compound	space group	case	functional	room-temperature spectral width of the acceptor emission [eV]
Bi₂MgS₄	No. 227	point defect Pb(Bi)	DFT (r2SCAN)	0.35